Computed values

r²SCAN+rVV10 run on Y5As4Te [C2/m] finished: elastic tensor component C11 = 138 GPa, elastic tensor component C12 = 59.3 GPa, elastic tensor component C13 = 44.2 GPa, elastic tensor component C22 = 151 GPa, elastic tensor component C23 = 32.4 GPa, elastic tensor component C33 = 165 GPa